DFT results

We ran r2SCAN on orthorhombic TaMo in Cmmm, orthorhombic and found that its calculated density is 13.77 g/cm3, its energy relative to competing phases is 94 meV per atom, its atomisation energy per atom is 6.90 eV per atom and its DOS at the Fermi level is 0.70 per eV per atom. When tetragonal Y₂IrPd₃Ge₄ in P4mm, tetragonal is calculated with r2SCAN, the heat of formation is -0.8 eV per atom. When monoclinic NiSnP in P2₁/c, monoclinic is calculated with r2SCAN, the Vzz(P) is 5.37 ×10²¹ V/m² and the phosphorus electric field gradient (EFG) asymmetry parameter is 0.71. When an isolated Sc impurity in orthorhombic HfNbC in Pmn2₁, orthorhombic is calculated with r2SCAN, the enthalpy of dissolution per Sc atom is -0.05 eV, the solution enthalpy ΔH_sol of Sc at the solid solubility limit is 0.01 eV and the ΔV_rel(Sc) is 0.4 Å3.